DFT results

Task: estimate the r²SCAN result for HoAu4 [I4/m].
Answer: avg. screening shift (Au 4f7/2) 0.07 eV

Q: What does LDA give for galena (PbS)?
A: The computed E_LUMO − E_HOMO is 0.079 eV.